Simulation summary

CaO$_6$Sn$_2$Sr (space group Pmn2$_1$) / r2SCAN (remark: signs depend on the cell's orientation) / ions' part of the Pockels coefficient (r33): -0.33 pm/V / ions' part of the Pockels coefficient (r51): 0.41 pm/V / ions' part of the Pockels coefficient (r23): 0.17 pm/V / ions' part of the Pockels coefficient (r42): 0.11 pm/V / ions' part of the Pockels coefficient (r13): 0.11 pm/V
In$_3$Ru (space group P4$_2$/mnm), boron replacing indium (B$_\text{In}$), Wyckoff position 4c at (0, 0.5, 0), growth conditions giving the defect its lowest formation energy / r²SCAN with HSE06 band edges / formation energy with Fermi level at valence band top (charge 0): 2.04 eV
Mg2CoIr5B2 (space group P4/mbm), (110) surface, ending in half a plane of Co over MgIr2 / r2SCAN / outer atoms move out from slab middle (Co): -0.13 Å
HfZrCu4Al2 (space group P-6m2) / r2SCAN / mean Bader charge (Hf): 1.59 e / mean Bader charge (Zr): 1.55 e / mean Bader charge (Cu): -1.40 e / mean Bader charge (Al): 1.23 e